Simulation summary

## IrRhV2Ge2 (Pm, monoclinic), Mössbauer hyperfine parameters of 193Ir
r2SCAN results
mean isomer shift δ with respect to metallic iridium: 1.48 mm/s

## CdZn2Te3(100) slab (Cmc21, orthorhombic), 19.7 Å film
SG4 results
surface electron affinity (EA): 3.74 eV

## ThSe2Cl2 (C2/m, monoclinic), +3% biaxial strain in the (001) plane, other dimensions held
r2SCAN+D3(BJ) results
softest optical mode frequency at q = 0 (negative if unstable): 24.02 cm⁻¹

## lithium fluorosulfate (LiSO3F) (C2/m, monoclinic), holes in the valence band
r2SCAN + SOC results
remark: The holes are so heavy that they may hop rather than move in bands, which the calculation assumes
S at carrier concentration 1e+18 cm⁻³ and T = 600 K: 810 uV/K
S at carrier concentration 1e+19 cm⁻³ and T = 600 K: 612 uV/K
S at carrier concentration 1e+20 cm⁻³ and T = 600 K: 414 uV/K
S at carrier concentration 1e+21 cm⁻³ and T = 600 K: 217 uV/K